Calculated properties

| formula | space group | theory | remark | total magnetic moment [μB/formula unit] |
|---|---|---|---|---|
| NdNi4Cu | Cmmm, no. 65 | vdW-DF2 | - | 2.98 |
| CrPt4Zn | P4/mmm, no. 123 | PBEsol | not the ground state | 0.37 |
| Ag2AlO2 | R-3m, no. 166 | r²SCAN | - | 0.00 |
| CoPt2 | I4/mmm, no. 139 | LDA (VWN) | - | 2.53 |
| EuBS3O12 | C2/c, no. 15 | r²SCAN | - | 6.00 |
| GeAs2O7 | P1, no. 1 | r²SCAN+rVV10 | - | 0.00 |
| BaAu4In4 | I422, no. 97 | r²SCAN | - | 0.00 |
| Cu2HgSiTe4 | Pnma, no. 62 | r²SCAN+rVV10 | - | 0.00 |